Simulation summary

We ran r2SCAN on In₄Pd₁₇Se₄ (space group I4/m) and found that its energy above the ground-state hull is 21 meV atom⁻¹, its atomisation energy per atom is 4.01 eV atom⁻¹, its electronic DOS g(EF) is 0.48 per eV per atom, its bare Sommerfeld coefficient is 28.2 mJ/(mol K²) and its ρ is 10.23 g cm⁻³.
When PdCaAs (space group P6₃/mmc) is calculated with r2SCAN, the energy above the ground-state hull is 10 meV atom⁻¹, the atomisation energy per atom is 4.07 eV atom⁻¹, the electronic DOS g(EF) is 0.77 per eV per atom, the bare Sommerfeld coefficient is 5.43 mJ/(mol K²) and the ρ is 5.73 g cm⁻³.